According to r2SCAN, hexagonal Ca4Al5 (#194) has a mean atoms-in-molecules (AIM) basin volume for Ca of 17.2 Å3 and a mean atoms-in-molecules (AIM) basin volume for Al of 31.7 Å3.

At the r2SCAN+rVV10 level, triclinic C11H13NO3S (#2) shows a mean atoms-in-molecules (AIM) basin volume for C of 9.4 Å3, a mean atoms-in-molecules (AIM) basin volume for H of 6.5 Å3, a mean atoms-in-molecules (AIM) basin volume for O of 18.7 Å3, a mean atoms-in-molecules (AIM) basin volume for N of 11.2 Å3 and a mean atoms-in-molecules (AIM) basin volume for S of 5.9 Å3.

According to r2SCAN, orthorhombic YFe4Si2 (#58) has a mean atoms-in-molecules (AIM) basin volume for Y of 14.2 Å3, a mean atoms-in-molecules (AIM) basin volume for Fe of 12.9 Å3 and a mean atoms-in-molecules (AIM) basin volume for Si of 17.0 Å3.

According to r2SCAN, orthorhombic Ba5SrCa2 (#63) has a mean atoms-in-molecules (AIM) basin volume for Ba of 55.8 Å3, a mean atoms-in-molecules (AIM) basin volume for Sr of 56.3 Å3 and a mean atoms-in-molecules (AIM) basin volume for Ca of 74.1 Å3.

According to r2SCAN, ZnSeO3 (Pbca) has a mean atoms-in-molecules (AIM) basin volume for Zn of 10.2 Å3, a mean atoms-in-molecules (AIM) basin volume for Se of 15.0 Å3 and a mean atoms-in-molecules (AIM) basin volume for O of 14.1 Å3.

At the r2SCAN level, orthorhombic CaHfO3 (#63) shows a mean atoms-in-molecules (AIM) basin volume for Ca of 12.2 Å3, a mean atoms-in-molecules (AIM) basin volume for Hf of 9.7 Å3 and a mean atoms-in-molecules (AIM) basin volume for O of 14.1 Å3.

At the r2SCAN level, Y3Co4Ga2 (C2/m) shows a mean atoms-in-molecules (AIM) basin volume for Y of 16.9 Å3, a mean atoms-in-molecules (AIM) basin volume for Co of 18.4 Å3 and a mean atoms-in-molecules (AIM) basin volume for Ga of 20.1 Å3.

According to r2SCAN, orthorhombic Ag4(SeO4)I2 (#33) has a mean atoms-in-molecules (AIM) basin volume for Ag of 20.2 Å3, a mean atoms-in-molecules (AIM) basin volume for Se of 8.4 Å3, a mean atoms-in-molecules (AIM) basin volume for I of 35.9 Å3 and a mean atoms-in-molecules (AIM) basin volume for O of 14.8 Å3.

At the r2SCAN level, tetragonal La2GaSn8 (#123) shows a mean atoms-in-molecules (AIM) basin volume for La of 23.1 Å3, a mean atoms-in-molecules (AIM) basin volume for Ga of 22.4 Å3 and a mean atoms-in-molecules (AIM) basin volume for Sn of 29.9 Å3.

At the r2SCAN level, Ta2Ni9Cu (P4/mmm) shows a mean atoms-in-molecules (AIM) basin volume for Ta of 12.2 Å3, a mean atoms-in-molecules (AIM) basin volume for Ni of 11.5 Å3 and a mean atoms-in-molecules (AIM) basin volume for Cu of 10.9 Å3.

According to r2SCAN+rVV10, Ra2MgSb2 (Ibam) has a mean atoms-in-molecules (AIM) basin volume for Ra of 36.6 Å3, a mean atoms-in-molecules (AIM) basin volume for Mg of 7.7 Å3 and a mean atoms-in-molecules (AIM) basin volume for Sb of 59.3 Å3.

According to r2SCAN+rVV10, monoclinic C14H10N2 (#14) has a mean atoms-in-molecules (AIM) basin volume for C of 10.3 Å3, a mean atoms-in-molecules (AIM) basin volume for H of 5.7 Å3 and a mean atoms-in-molecules (AIM) basin volume for N of 14.2 Å3.